| formula | space group | theory | Reuss bulk modulus K_R at 300 K (r2SCAN) [GPa] |
|---|---|---|---|
| Cs2TlCuVTe4 | P212121 | r²SCAN, Reuss's bound at 300 K | 10.1 |